Computed values

| Crystal | Symmetry | Theory | Formation enthalpy [eV/atom] |
|---|---|---|---|
| Ni4AgAl3 | P4/mmm, no. 123 | r2SCAN meta-GGA | -0.45 |
| Zn4In2AsPN8 | Pm, no. 6 | PET-OMat-S (machine-learned potential) | -0.17 |
| Na2LuS2 | P-3m1 | r²SCAN+rVV10 | -1.66 |
| HfPt5Pb2 | I4/mmm, no. 139 | r2SCAN meta-GGA | -0.30 |
| VNbRh6 | P4/mmm | optB86b-vdW | -0.44 |
| Mg2ZrIr2 | P41212, no. 92 | r2SCAN meta-GGA | -0.39 |
| RbTc2F11 | Ibam, no. 72 | r2SCAN meta-GGA | -2.46 |
| RbCuI2Br6 | P-1, no. 2 | r²SCAN+rVV10 | -0.50 |
| Ag2GaAlS4 | I-4, no. 82 | r2SCAN meta-GGA | -0.77 |
| YRuSb2 | P4/nmm, no. 129 | r2SCAN meta-GGA | -0.72 |
| Mg5Pt6Ge | Cmmm, no. 65 | r2SCAN meta-GGA | -0.82 |
| C15 LuIr2 | - | vdW-DF3-opt2 | -0.79 |